Simulation summary

We ran MACE-MPA-0 (machine-learned potential) on tetragonal Ag4Cl3Br (No. 121) and found that its cell volume is 463.8 Å³ and its number of formula units Z is 2. We ran r2SCAN+U on Ra4Mn3AmO12 (R-3m) and found that its unit cell volume (hexagonal axes) is 870.6 Å³ and its number of formula units Z is 3.